Calculated properties

At the GGA-PBEsol level, a neutral Al vacancy in Zr4AlGe7 (space group C2) (48-atom cell, from the pure elements) (remark: doubtful: it relaxed to a cell whose proportions differ from the given one's by over 8%) shows an E_form of 2.01 eV.
According to r²SCAN, V_Ge^0 (site 1 of 2) in Ru2LaBaGe2 (space group P4mm, No. 99) (24-atom supercell, referenced to the pure elements) has an E_form of 3.52 eV.